First-principles data

Formula  Space group  Method  Result
hexagonal RuIr  P-6m2, #187  MACE-MPA-0 (machine-learned potential)  unit-cell volume (2 atoms) 28.20 Å³
hexagonal TiMnGe  P-62m, #189  r²SCAN  volume of the unit cell (Z = 3) 137.2 Å³
hexagonal Sc3Pd2Zn3  P-62m, #189  GGA-PBEsol  cell volume (8 atoms) 140.4 Å³; volume per atom 17.56 Å³
LiBeP  F-43m  r²SCAN  unit cell volume 154.3 Å³; number of atoms in the cell 12